Computed values

We ran r²SCAN with spin–orbit coupling on valence-band holes in alpha-cristobalite GaPO4 (remark: The holes are so heavy that they may hop rather than move in bands, which the calculation assumes) and found that its highest power factor over relaxation time (300 K) is 16 ×10¹⁰ W/(m K² s), its highest power factor over relaxation time (600 K) is 16 ×10¹⁰ W/(m K² s) and its highest power factor over relaxation time (900 K) is 15 ×10¹⁰ W/(m K² s).
When valence-band holes in Ga3AlO6 (R-3, #148) is calculated with r²SCAN with spin–orbit coupling, the highest power factor over relaxation time (300 K) is 24 ×10¹⁰ W/(m K² s).
When valence-band holes in Rh2UO6 (P42/mnm, #136) is calculated with r²SCAN with spin–orbit coupling (remark: The undoped crystal's own electrons and holes change the coefficient by 10 μV/K or more up to 10¹⁹ per cm³ at 600 K and up to 10²⁰ at 900 K, and the second set's often at heavier doping and lower temperature too. Those values hang on the gap, and on giving electrons and holes the same relaxation time. r2SCAN usually makes a gap too narrow. HSE06 gives these bands a gap of 1.96 eV), the highest power factor over relaxation time (300 K) is 20 ×10¹⁰ W/(m K² s), the highest power factor over relaxation time (600 K) is 33 ×10¹⁰ W/(m K² s) and the highest power factor over relaxation time (900 K) is 36 ×10¹⁰ W/(m K² s).
We ran HSE06 with spin–orbit coupling on conduction-band electrons in Cu2GeO3 (Imm2, #44) and found that its highest power factor over relaxation time (300 K) is 2.7 ×10¹⁰ W/(m K² s), its highest power factor over relaxation time (600 K) is 7.4 ×10¹⁰ W/(m K² s) and its highest power factor over relaxation time (900 K) is 13 ×10¹⁰ W/(m K² s).
We ran HSE06 with spin–orbit coupling on conduction-band electrons in BaMgPF (P4/nmm, #129) and found that its highest power factor over relaxation time (with a coefficient of at least 100 microvolt per K, 900 K) is 16 ×10¹⁰ W/(m K² s).
When conduction-band electrons in Cd2SnSiAs4 (I-4, #82) is calculated with r²SCAN with spin–orbit coupling (remark: The undoped crystal's own electrons and holes change the coefficient by 10 μV/K or more up to 10¹⁸ per cm³ at 900 K, and the second set's often at heavier doping and lower temperature too. Those values hang on the gap, and on giving electrons and holes the same relaxation time. r2SCAN usually makes a gap too narrow. HSE06 gives these bands a gap of 0.89 eV), the highest power factor over relaxation time (300 K) is 0.82 ×10¹⁰ W/(m K² s), the highest power factor over relaxation time (600 K) is 2.3 ×10¹⁰ W/(m K² s) and the highest power factor over relaxation time (900 K) is 7.1 ×10¹⁰ W/(m K² s).
We ran r²SCAN with spin–orbit coupling on conduction-band electrons in ZnSc2O4 spinel and found that its highest power factor over relaxation time (300 K) is 2.8 ×10¹⁰ W/(m K² s), its highest power factor over relaxation time (600 K) is 7.6 ×10¹⁰ W/(m K² s) and its highest power factor over relaxation time (900 K) is 16 ×10¹⁰ W/(m K² s).
We ran HSE06 with spin–orbit coupling on valence-band holes in BaMg2(PO4)2 (R-3, #148) and found that its highest power factor over relaxation time (300 K) is 14 ×10¹⁰ W/(m K² s), its highest power factor over relaxation time (600 K) is 23 ×10¹⁰ W/(m K² s) and its highest power factor over relaxation time (900 K) is 24 ×10¹⁰ W/(m K² s).
We ran r²SCAN with spin–orbit coupling on conduction-band electrons in WO3 (Pbcm, #57) and found that its highest power factor over relaxation time (300 K) is 13 ×10¹⁰ W/(m K² s), its highest power factor over relaxation time (600 K) is 28 ×10¹⁰ W/(m K² s) and its highest power factor over relaxation time (900 K) is 41 ×10¹⁰ W/(m K² s).
When conduction-band electrons in monoclinic Li3BN2 is calculated with HSE06 with spin–orbit coupling, the highest power factor over relaxation time (300 K) is 9.6 ×10¹⁰ W/(m K² s), the highest power factor over relaxation time (600 K) is 23 ×10¹⁰ W/(m K² s) and the highest power factor over relaxation time (900 K) is 40 ×10¹⁰ W/(m K² s).
We ran r²SCAN with spin–orbit coupling on valence-band holes in K2Na4Be2O5 (P42/mnm, #136) (remark: The holes are so heavy that they may hop rather than move in bands, which the calculation assumes) and found that its highest power factor over relaxation time (300 K) is 14 ×10¹⁰ W/(m K² s), its highest power factor over relaxation time (600 K) is 12 ×10¹⁰ W/(m K² s) and its highest power factor over relaxation time (900 K) is 9.5 ×10¹⁰ W/(m K² s).
We ran HSE06 with spin–orbit coupling on holes in Rb2As3 (Fmmm) and found that its highest power factor over relaxation time (300 K) is 3.4 ×10¹⁰ W/(m K² s), its highest power factor over relaxation time (600 K) is 8.9 ×10¹⁰ W/(m K² s) and its highest power factor over relaxation time (900 K) is 14 ×10¹⁰ W/(m K² s).
We ran r²SCAN with spin–orbit coupling on valence-band holes in InAlO2 (R-3m, #166) (remark: The undoped crystal's own electrons and holes change the coefficient by 10 μV/K or more up to 10¹⁸ per cm³ at 300 K, up to 10¹⁹ at 600 K and up to 10¹⁹ at 900 K, and the second set's often at heavier doping and lower temperature too. Those values hang on the gap, and on giving electrons and holes the same relaxation time. r2SCAN usually makes a gap too narrow. HSE06 gives these bands a gap of 0.38 eV) and found that its highest power factor over relaxation time (300 K) is 17 ×10¹⁰ W/(m K² s), its highest power factor over relaxation time (600 K) is 29 ×10¹⁰ W/(m K² s) and its highest power factor over relaxation time (900 K) is 33 ×10¹⁰ W/(m K² s).
When holes in SrMgSn (Pnma) is calculated with r²SCAN with spin–orbit coupling (remark: The undoped crystal's own electrons and holes change the coefficient by 10 μV/K or more up to 10¹⁹ per cm³ at 300 K, up to 10²⁰ at 600 K and up to 10²⁰ at 900 K, and the second set's often at heavier doping and lower temperature too. Those values, of which some even have their sign reversed, hang on the overlap, and on giving electrons and holes the same relaxation time. r2SCAN can close a real gap. HSE06 gives these bands no gap), the highest power factor over relaxation time (300 K) is 3.3 ×10¹⁰ W/(m K² s), the highest power factor over relaxation time (600 K) is 9.2 ×10¹⁰ W/(m K² s) and the highest power factor over relaxation time (900 K) is 18 ×10¹⁰ W/(m K² s).
When valence-band holes in Cd4Al6O12S (I-43m, #217) is calculated with r²SCAN with spin–orbit coupling (remark: The holes are so heavy that they may hop rather than move in bands, which the calculation assumes), the highest power factor over relaxation time (300 K) is 10 ×10¹⁰ W/(m K² s), the highest power factor over relaxation time (600 K) is 12 ×10¹⁰ W/(m K² s) and the highest power factor over relaxation time (900 K) is 14 ×10¹⁰ W/(m K² s).
We ran r²SCAN with spin–orbit coupling on valence-band holes in bazirite (BaZrSi3O9) and found that its highest power factor over relaxation time (300 K) is 12 ×10¹⁰ W/(m K² s), its highest power factor over relaxation time (600 K) is 24 ×10¹⁰ W/(m K² s) and its highest power factor over relaxation time (900 K) is 27 ×10¹⁰ W/(m K² s).
When conduction-band electrons in K2GeAs2 (Ibam, #72) is calculated with HSE06 with spin–orbit coupling, the highest power factor over relaxation time (with a coefficient of at least 100 microvolt per K, 300 K) is 11 ×10¹⁰ W/(m K² s).
When valence-band holes in ZnP (Pbca, #61) is calculated with r²SCAN with spin–orbit coupling (remark: The undoped crystal's own electrons and holes change the coefficient by 10 μV/K or more up to 10¹⁸ per cm³ at 900 K, and the second set's often at heavier doping and lower temperature too. Those values hang on the gap, and on giving electrons and holes the same relaxation time. r2SCAN usually makes a gap too narrow. HSE06 gives these bands a gap of 1.41 eV), the highest power factor over relaxation time (300 K) is 6.9 ×10¹⁰ W/(m K² s), the highest power factor over relaxation time (600 K) is 17 ×10¹⁰ W/(m K² s) and the highest power factor over relaxation time (900 K) is 30 ×10¹⁰ W/(m K² s).
We ran r²SCAN with spin–orbit coupling on holes in SrLa5F17 (P1) and found that its highest power factor over relaxation time (300 K) is 7.5 ×10¹⁰ W/(m K² s), its highest power factor over relaxation time (600 K) is 10 ×10¹⁰ W/(m K² s) and its highest power factor over relaxation time (900 K) is 9.8 ×10¹⁰ W/(m K² s).
We ran r²SCAN with spin–orbit coupling on valence-band holes in Zr3Pt4Sb4 (I-42m, #121) (remark: The undoped crystal's own electrons and holes change the coefficient by 10 μV/K or more up to 10¹⁸ per cm³ at 900 K, and the second set's often at heavier doping and lower temperature too. Those values hang on the gap, and on giving electrons and holes the same relaxation time. HSE06 gives these bands a gap of 1.31 eV) and found that its highest power factor over relaxation time (300 K) is 15 ×10¹⁰ W/(m K² s), its highest power factor over relaxation time (600 K) is 33 ×10¹⁰ W/(m K² s) and its highest power factor over relaxation time (900 K) is 45 ×10¹⁰ W/(m K² s).
We ran r²SCAN with spin–orbit coupling on valence-band holes in β-Al2TiO5 and found that its highest power factor over relaxation time (300 K) is 6.9 ×10¹⁰ W/(m K² s), its highest power factor over relaxation time (600 K) is 21 ×10¹⁰ W/(m K² s) and its highest power factor over relaxation time (900 K) is 34 ×10¹⁰ W/(m K² s).
When valence-band holes in RhB (P63/mmc, #194) is calculated with r²SCAN with spin–orbit coupling (remark: The undoped crystal's own electrons and holes change the coefficient by 10 μV/K or more up to 10²¹ per cm³ at 300 K, up to 10²¹ at 600 K and up to 10²¹ at 900 K, and the second set's often at heavier doping and lower temperature too. Those values hang on the overlap, and on giving electrons and holes the same relaxation time. r2SCAN can close a real gap. HSE06 gives these bands no gap), the highest power factor over relaxation time (300 K) is 0.017 ×10¹⁰ W/(m K² s), the highest power factor over relaxation time (600 K) is 0.011 ×10¹⁰ W/(m K² s) and the highest power factor over relaxation time (900 K) is 0.00068 ×10¹⁰ W/(m K² s).
When conduction-band electrons in Ge4SeS3 (Pm, #6) is calculated with r²SCAN with spin–orbit coupling (remark: The undoped crystal's own electrons and holes change the coefficient by 10 μV/K or more up to 10¹⁸ per cm³ at 900 K, and the second set's often at heavier doping and lower temperature too. Those values hang on the gap, and on giving electrons and holes the same relaxation time. r2SCAN usually makes a gap too narrow. HSE06 gives these bands a gap of 1.05 eV), the highest power factor over relaxation time (with a coefficient of at least 100 microvolt per K, 300 K) is 6.7 ×10¹⁰ W/(m K² s) and the highest power factor over relaxation time (with a coefficient of at least 100 microvolt per K, 600 K) is 24 ×10¹⁰ W/(m K² s).
When valence-band holes in (NH4)2SrFe(CN)6 (P21/c, #14) is calculated with r²SCAN with spin–orbit coupling (remark: The holes are so heavy that they may hop rather than move in bands, which the calculation assumes), the highest power factor over relaxation time (300 K) is 4.5 ×10¹⁰ W/(m K² s), the highest power factor over relaxation time (600 K) is 4.6 ×10¹⁰ W/(m K² s) and the highest power factor over relaxation time (900 K) is 4.1 ×10¹⁰ W/(m K² s).